First-principles data

graphite (C) [P63/mmc] | rVV10 | unit cell volume (4 atoms): 35.55 Å³
Ba2AgAu4Sb3 [P-4m2] | PET-OMat-S (machine-learned potential) | unit cell volume: 267.4 Å³ | number of formula units Z: 1 | volume per atom: 26.74 Å³
LiNbIrTl [F-43m] | PET-OMat-S (machine-learned potential) | unit cell volume (Z = 4): 264.6 Å³ | volume per atom: 16.53 Å³
CaLaAuCu [F-43m] | r2SCAN meta-GGA | unit cell volume (16 atoms): 388.0 Å³
Zn2SbBr [R3m] | DFT-LDA | unit cell volume (hexagonal axes, Z = 3): 328.4 Å³
PbLi4P2 [Cmmm] | r2SCAN+D3(BJ) | unit cell volume: 243.9 Å³ | number of atoms in the cell: 14
Al4P2AsSb [Cm] | PET-OMAD-S+D3(BJ) (machine-learned potential) | unit cell volume (16 atoms): 357.6 Å³ | volume per atom: 22.35 Å³
BaNb2N4 [Cc] | r2SCAN meta-GGA | unit cell volume (Z = 4): 541.5 Å³
Sr2LaVO3N2 [P21/c] | r2SCAN meta-GGA | unit cell volume: 541.1 Å³ | number of atoms in the cell: 36
Au3Zn [P-6m2] | HSE06 hybrid DFT | unit cell volume (4 atoms): 67.39 Å³
zinc blende GaP [F-43m] | AM05 | unit cell volume (8 atoms): 163.8 Å³
Ti3FeTe6 [R-3] | HISS | unit cell volume (hexagonal axes): 713.0 Å³ | number of formula units Z: 3